- CuLiCO3 (#14), self-trapped electron polaron: DFT-r2SCAN trapping energy E_trap 0.86 eV, Ec − Et 2.05 eV, energy cost of the lattice distortion 1.19 eV
- chalcopyrite ZnSiAs2 (#122), self-trapped electron polaron: DFT-r2SCAN (remark: no self-trapped carrier was found) trapping energy E_trap 0.00 eV